Computed values

Formula	Symmetry	Theory	Remark	Result
Ca3Zn2P4	C2/m	hybrid DFT (HSE06)	-	theoretical direct gap E$_{g}$^dir 0.15 eV; theoretical electronic band gap E$_{g}$ with SOC included 0.10 eV; theoretical direct gap E$_{g}$,dir with spin-orbit coupling included 0.15 eV
a-S$_{71}$Si$_{29}$	-	r²SCAN+rVV10	a learned potential made the glass; its conductivities tend to be high	k$_{min}$(300 K) in the Cahill-Pohl model 0.31 W/mK; high-temperature k$_{min}$ from the Cahill model 0.32 W/mK; longitudinal elastic wave speed 2.61 km/s; transverse elastic wave velocity 1.39 km/s
C$_{7}$H$_{6}$OS	P$\bar{1}$	r²SCAN+rVV10	-	ΔH$_{f}$ -0.11 eV atom⁻¹
AlCu$_{4}$Ag$_{2}$	R3m	PET-OMat-S (machine-learned potential)	-	min. optical phonon freq. at Γ (imag. as negative) 39.38 cm⁻¹